Calculated properties

## monoclinic V$_{7}$O$_{3}$ (C2/m, No. 12)
DFT-r2SCAN results
unit-cell volume (Z = 2): 220.8 Å³

## trigonal Co$_{2}$Al$_{2}$Ge (P$\bar{3}$m1, No. 164)
DFT-r2SCAN results
unit-cell volume (Z = 1): 66.10 Å³
volume per atom: 13.22 Å³

## rhombohedral PtSi$_{2}$As$_{4}$ (R$\bar{3}$, No. 148)
r²SCAN+rVV10 results
unit-cell volume (hexagonal axes): 1751 Å³
number of atoms in the cell: 84

## cubic Mg$_{4}$TiSiO$_{8}$ (F$\bar{4}$3m, No. 216)
PET-OMAD-S (machine-learned potential) results
unit-cell volume (Z = 4): 560.2 Å³
volume per atom: 10.00 Å³